First-principles data

LDA gives alpha-MgCl2 (R-3m) a volume of the conventional unit cell (hexagonal axes, 9 atoms) of 184.5 Å³.
r2SCAN gives Na3SbO4 (P2/c, monoclinic) a cell volume (16 atoms) of 193.9 Å³ and a volume per atom of 12.12 Å³.
PBEsol predicts that Cr2B (I4/mcm, tetragonal) has a cell volume V of 109.5 Å³ and a number of formula units Z of 4.
r²SCAN+rVV10 gives AgCuS4 (P2/m, monoclinic) a conventional cell volume of 107.2 Å³, a number of atoms in the cell of 6 and a volume per atom of 17.87 Å³.